Within r2SCAN meta-GGA, Mo3Ir (space group Pm-3n) is found to have a cell volume V of 122.6 Å³ and a number of formula units Z of 2.

Within DFT (PBEsol), Cu3Ni (space group Pm-3m, no. 221) is found to have a unit-cell volume of 44.21 Å³ and a number of formula units Z of 1.

Within r2SCAN+rVV10, 2H-molybdenum(IV) telluride is found to have a cell volume (6 atoms) of 154.1 Å³ and a volume per atom of 25.68 Å³.

ScTi4Pt5 (space group P4/mmm, no. 123) was studied in r2SCAN meta-GGA, where its unit cell volume equals 157.3 Å³ and its number of atoms in the cell equals 10.

Ca7Mg4NiO12 (space group P3m1) was studied in PBE0, where its unit cell volume equals 284.4 Å³ and its number of formula units Z equals 1.

NbMoSi4 (space group Cmme, no. 67) was studied in r2SCAN meta-GGA, where its unit cell volume equals 335.8 Å³ and its number of atoms in the cell equals 24.

ordered CsMg0.5Cd0.5As (space group P-4m2, no. 115) was studied in DFT (PBEsol), where its volume of the conventional unit cell equals 182.1 Å³ and its number of atoms in the cell equals 6.

Within DFT (PBEsol), TaMoPt2 (space group Pmm2, no. 25) is found to have a cell volume V (4 atoms) of 61.54 Å³.

MoRuNi (space group P2_1/m, no. 11) was studied in PET-OMat-S (machine-learned potential), where its volume of the conventional unit cell equals 80.47 Å³ and its number of formula units Z equals 2.

Within r2SCAN meta-GGA, Cs2AgAu (space group Amm2) is found to have a cell volume V of 336.2 Å³ and a number of atoms in the cell of 8.

Within HSE06 hybrid DFT, PtNi2Ga (space group P4/mmm, no. 123) is found to have a volume of the unit cell of 51.88 Å³ and a number of formula units Z of 1.

HoAs (space group Fm-3m) was studied in r2SCAN meta-GGA, where its conventional cell volume (Z = 4) equals 192.5 Å³.

Within PET-OMAD-S (machine-learned potential), Rb5NaSe3 (space group P-62m, no. 189) is found to have a unit cell volume (Z = 1) of 360.5 Å³.

Na2TiWO6 (space group R3, no. 146) was studied in MS2, where its volume of the conventional unit cell (hexagonal axes, Z = 3) equals 337.8 Å³.

Fe3Sn (space group P63/mmc) was studied in DFT (PBEsol), where its cell volume V equals 105.5 Å³ and its number of atoms in the cell equals 8.

Within r2SCAN+rVV10, Cs3Sb2Br3Cl6 (space group P-3m1, no. 164) is found to have a volume of the unit cell (Z = 1) of 480.5 Å³.